When Cs2SrPbSn3 (space group Pmn21) is calculated with r2SCAN, the net spin moment is 0.00 μB/atom.